At the DFT (r2SCAN) level, cesium hexafluorostannate (Cs2SnF6) [P-3m1, no. 164] shows a unit cell volume (Z = 1) of 173.2 Å³. At the SevenNet-l3i5 (machine-learned potential) level, Ti2HfGeO8 [Pmmm, no. 47] shows a unit cell volume (12 atoms) of 131.7 Å³. At the GFN1-xTB (tight binding) level, ZrS2 [P42/nmc] shows a unit cell volume (6 atoms) of 125.8 Å³. According to r2SCAN+rVV10, Ga2CaGe2As2 [R-3m, no. 166] has a unit cell volume (hexagonal axes, Z = 3) of 474.6 Å³. According to PET-OMAD-S (machine-learned potential), TiNbTaN3 [Amm2, no. 38] has a unit cell volume of 123.3 Å³ and a number of atoms in the cell of 12. At the DFT (r2SCAN) level, LiAg4Sc5 [P4/mmm, no. 123] shows a unit cell volume of 201.5 Å³ and a number of atoms in the cell of 10. At the PET-MAD-S 1.6 (machine-learned potential) level, Rb2Si3Te5 [C2/m] shows a unit cell volume (20 atoms) of 694.8 Å³. According to MACE-MPA-0 (machine-learned potential), Ta4W5 [I4/mmm, no. 139] has a unit cell volume (Z = 2) of 304.7 Å³ and a volume per atom of 16.93 Å³. According to DFT-PBEsol, BeZnSi2P4 [Aem2] has a unit cell volume (32 atoms) of 564.8 Å³ and a volume per atom of 17.65 Å³. At the PET-MAD-S 1.6 (machine-learned potential) level, Ga3NP2 [P3m1, no. 156] shows a unit cell volume of 102.9 Å³ and a number of atoms in the cell of 6. According to DFT (r2SCAN), CaC2 [P-1] has a unit cell volume of 175.1 Å³, a number of atoms in the cell of 12 and a volume per atom of 14.59 Å³. At the N12 level, WHf2N [Immm, no. 71] shows a unit cell volume (Z = 2) of 124.6 Å³. At the DFT (LDA) level, Zn5MgO6 [Cm, no. 8] shows a unit cell volume of 277.5 Å³ and a number of formula units Z of 2. At the PET-OMat-S (machine-learned potential) level, Cr3Na3GeO8 [P2/m, no. 10] shows a unit cell volume (15 atoms) of 170.5 Å³ and a volume per atom of 11.36 Å³. According to r2SCAN+SOC, rock salt tin telluride [Fm-3m, no. 225] has a unit cell volume (8 atoms) of 258.3 Å³ and a volume per atom of 32.29 Å³. At the DFT (r2SCAN) level, Sn2HfTiO6 [Fm-3m] shows a unit cell volume of 515.9 Å³ and a number of formula units Z of 4.